Computed values

r²SCAN+rVV10 gives orthorhombic SiP a cell volume (Z = 24) of 997.4 Å³ and a volume per atom of 20.78 Å³.

r²SCAN predicts that tetragonal BaMn4FeGe2Sb [P4/nmm, no. 129] has a cell volume V of 359.6 Å³ and a number of formula units Z of 2.

PBE+D3(BJ) gives orthorhombic BaS2 [Cmce, no. 64] a conventional cell volume of 1418 Å³ and a number of atoms in the cell of 48.

mBEEF gives tetragonal ordered BeSe0.25Te0.75 [P-4m2, no. 115] a conventional cell volume (8 atoms) of 167.9 Å³.

HSE predicts that orthorhombic Ru2C [Pnnm, no. 58] has a cell volume (Z = 2) of 66.36 Å³ and a volume per atom of 11.06 Å³.

HSE gives orthorhombic MgBeZn2Se4 [Fmm2, no. 42] a cell volume V (32 atoms) of 708.3 Å³ and a volume per atom of 22.13 Å³.

r²SCAN+rVV10 predicts that triclinic C11H13N3O8 [P-1, no. 2] has a unit cell volume of 626.5 Å³, a number of atoms in the cell of 70 and a volume per atom of 8.950 Å³.

MACE-MPA-0 (machine-learned potential) predicts that tetragonal TiNb2MoCo8 [P-4m2, no. 115] has a unit-cell volume of 150.8 Å³, a number of atoms in the cell of 12 and a volume per atom of 12.57 Å³.

PBEsol+D3 gives zinc-blende ZnS [F-43m, no. 216] a volume of the conventional unit cell of 153.1 Å³, a number of formula units Z of 4 and a volume per atom of 19.14 Å³.

r²SCAN predicts that tetragonal EuFCl [P4/nmm, no. 129] has a volume of the conventional unit cell (Z = 2) of 115.7 Å³ and a volume per atom of 19.28 Å³.

r²SCAN+rVV10 gives monoclinic Cs3AcNp2Te6 [C2/m, no. 12] a unit cell volume of 1022 Å³ and a number of atoms in the cell of 24.

GGA-PBEsol gives NiAs-type PtSn a unit cell volume of 80.16 Å³ and a number of atoms in the cell of 4.

LAK gives cubic SrCaY4O8 [F-43m, no. 216] a unit cell volume of 934.5 Å³ and a number of formula units Z of 4.

Stillinger-Weber (force field) gives Hg4SSe3 [Cm] a unit cell volume of 437.5 Å³, a number of formula units Z of 2 and a volume per atom of 27.35 Å³.

revPBE predicts that tetragonal BaAl4 [I4/mmm, no. 139] has a volume of the unit cell of 239.9 Å³ and a number of atoms in the cell of 10.

SevenNet-0 (machine-learned potential) predicts that rock-salt NiH has a unit-cell volume (8 atoms) of 50.99 Å³.